{"compound": "W4ReSi3", "space_group": "#140", "method": "r2SCAN meta-GGA", "unit-cell volume [Å³]": 452.2, "number of formula units Z": 4, "volume per atom [Å³]": 14.13}
{"compound": "Ga2TeSe", "space_group": "#160", "method": "PET-MAD-S 1.6+D3(BJ) (machine-learned potential)", "unit-cell volume (hexagonal axes) [Å³]": 327.4, "number of formula units Z": 3}